Compound, Space group, System, lab value, Theory, Remark, Energy of formation [eV per atom]
hexagonal LaBr3, -, -, formation enthalpy = -907.2 kJ/mol, revTPSS, -, -2.12
Mg4Ag, R-3m, -, -, r2SCAN meta-GGA, -, -0.01
VMn3Te8, R-3m, "2D sheet, 1 layer thick", -, vdW-DF-C09, doubtful: it includes the strain energy of another functional's geometry, -0.01
Ta4FeGe3, I4/mcm, -, -, r2SCAN meta-GGA, -, -0.31
KIF6, R-3, -, -, r2SCAN meta-GGA, -, -2.05
Sr6RhN, C2/m, -, -, r²SCAN+rVV10, -, -0.29
AlGa2PAs2, I-4m2, -, -, SevenNet-l3i5 (machine-learned potential), -, -0.43
HfAg, P4/nmm, -, -, r²SCANh, -, -0.11
Cs2AgInCl6 double perovskite, Fm-3m, -, -, rVV10, -, -1.60
YWMnSi2, I-4m2, -, -, r2SCAN meta-GGA, -, -0.50
Na2In2GeS6, Cc, -, -, optB88-vdW, -, -0.82
ordered CaMg1.5Zn0.5, R-3m, -, -, r2SCAN meta-GGA, -, -0.14
MoBr3, Pmmn, -, MoBr3 (phase not stated): formation enthalpy = -284 kJ/mol (298 K), DFT (PBE), -, -0.60
In2Al2PAs3, Cmm2, -, -, DFT (PBEsol), -, -0.32
BaTl2Se2O8, R-3m, -, -, DFT (PBEsol), -, -1.27
C4H10BClN2O, P-1, -, -, r²SCAN+rVV10, -, -0.17